First-principles data

[r²SCAN] Gd5Lu3O12 (No. 24), gadolinium-155 Mössbauer spectra: mean isomer shift δ with respect to a source in SmPd3 = 0.48 mm/s
[r²SCAN] Ba5Gd8Zn4O21 (No. 87), gadolinium-155 Mössbauer spectra: mean isomer shift δ with respect to a source in SmPd3 = 0.50 mm/s